According to rVV10, a freestanding sheet of WMo$_{2}$S$_{4}$Te$_{2}$ (Cm) (layer count 1) has an energy of cleavage of 0.5 J/m^2.